Calculated properties

Compound  Space group  System  Theory  Remark  Result
orthorhombic Ag$_{2}$CuBrCl$_{2}$  Cmc2$_{1}$, orthorhombic  -  r²SCAN+rVV10  -  per-atom electron population of the occupied Ag(4d) states 9.9; VBM-referenced center of mass of the occupied Ag 4d partial DOS -3.02 eV; per-atom electron population of the occupied Cu(3d) states 9.8; VBM-referenced center of mass of the occupied Cu 3d partial DOS -0.98 eV; per-atom electron population of the occupied Br(4p) states 5.5; VBM-referenced center of mass of the occupied Br 4p partial DOS -3.59 eV
YV$_{0.5}$As$_{0.5}$O$_{4}$  I4$_{1}$/amd, tetragonal  configurationally random alloy  r2SCAN meta-GGA  -  mean first-shell distance R for V–O pairs 1.71 Å; mean first-shell distance R for As–O pairs 1.69 Å
tetragonal BeZnGe$_{2}$As$_{4}$  I$\bar{4}$2m, tetragonal  Zn-on-Be antisite defect, growth conditions giving the lowest defect formation energy  r²SCAN with HSE06 band edges  -  midgap formation energy 0.22 eV
orthorhombic ordered Sn$_{0.5}$Ge$_{0.5}$  Pmm2, orthorhombic  -  r2SCAN meta-GGA  metallic, and in good metals electrons carry most of the heat; the lattice part leaves out scattering by electrons, so may be too high  min. optical phonon freq. at Γ (imag. as negative) 43.97 cm-1; average κ$_{L}$ at room temperature 19.28 W/(m K); orientation-averaged phonon thermal conductivity at room temperature for isotopically pure material 20.63 W/(m K)
Pa3Rh3Sb4  I-43d  As on Sb's site, in the growth that favours it most  r²SCAN with HSE06 band edges  -  defect formation energy of the 0 charge state for E$_{F}$ at the valence band edge 0.17 eV
monoclinic In$_{2}$NpCl$_{4}$F$_{2}$  C2/m, monoclinic  -  HSE06 hybrid DFT  -  computed minimum direct band gap 2.69 eV
KNaGeO3  Pna21  -  r2SCAN meta-GGA  -  most intense Raman peak 464 cm-1; percentage of the total Raman spectral area in the strongest line 22; scattering efficiency of the most intense Raman band 42 ×10⁻⁹ per cm per sr; differential Raman cross section per unit volume summed over all lines 190 ×10⁻⁹ per cm per sr; mean ε$_{∞}$ 2.69
orthorhombic Ca$_{2}$CuGe$_{3}$  Fmmm, orthorhombic  -  r2SCAN meta-GGA  -  ε$_{2}$^inter(0.5 eV) 16; ε$_{2}$^inter(0.75 eV) 19; ε$_{2}$^inter(1 eV) 14; ε$_{2}$^inter(1.25 eV) 11; ε$_{2}$^inter(1.5 eV) 8.7; ε$_{2}$^inter(2 eV) 18
Tl2PbCu(NO2)6  Fmmm  -  r²SCAN+U  -  magnitude of the Cu spin magnetic moment with spin-orbit coupling 0.55 μ_B
BaMgPF  P4/nmm  -  DFT (PBEsol)  -  static relative permittivity 14
Al(111)/Ta$_{2}$O$_{5}$(100) contact  -  -  r²SCAN+rVV10 with HSE06 band edges  this method failed a lab check: a barrier's change between two metals on one substrate  φ$_{Bn}$ 0.34 eV; φ$_{Bp}$ 4.34 eV
orthorhombic HoMnO$_{3}$  Pnma, orthorhombic  -  r²SCAN+U  -  per-atom electron population of the occupied Ho(5d) states 1.2; VBM-referenced center of mass of the occupied Ho 5d partial DOS -4.45 eV; per-atom electron population of the occupied Mn(3d) states 4.9; VBM-referenced center of mass of the occupied Mn 3d partial DOS -4.27 eV; per-atom electron population of the occupied O(2p) states 5.0; VBM-referenced center of mass of the occupied O 2p partial DOS -3.89 eV